Simulation summary

| Crystal | Symmetry | Theory | Result |
|---|---|---|---|
| HfNi4Sb4Zr2 | I-42m | r2SCAN meta-GGA | cell volume 440.2 Å³; number of formula units Z 2 |
| LaAlSi | I41md | DFT (PBEsol) | cell volume (Z = 4) 266.8 Å³ |
| AgLaO2 | R-3m | r²SCANh | cell volume (hexagonal axes, 12 atoms) 188.3 Å³ |
| Ce2Sn5Bi | I4/mmm | r2SCAN meta-GGA | cell volume (16 atoms) 436.8 Å³ |
| BaHfO6PbZr | P4mm | SevenNet-0 (machine-learned potential) | cell volume (Z = 1) 149.7 Å³; volume per atom 14.97 Å³ |
| AsCsF6 | F-43m | HSE06 hybrid DFT | cell volume (32 atoms) 785.3 Å³ |
| Cs3RbSe2 | P-4m2 | optPBE-vdW | cell volume 295.1 Å³; number of formula units Z 1 |
| Na2CuSb | Cmcm | r²SCAN+rVV10 | cell volume 382.9 Å³; number of formula units Z 4; volume per atom 23.93 Å³ |
| Ni3Cu5 | Cmmm | DFT (PBEsol) | cell volume 174.3 Å³; number of atoms in the cell 16 |
| SnGe3SSe3 | R3m | DFT (PBE) | cell volume (hexagonal axes) 576.9 Å³; number of formula units Z 3 |
| CdCu2Mg2PtY3 | Amm2 | MS-B86bl | cell volume (Z = 2) 388.4 Å³ |
| CsMg4Sb3 | P4/mmm | MACE-MPA-0 (machine-learned potential) | cell volume (8 atoms) 263.9 Å³ |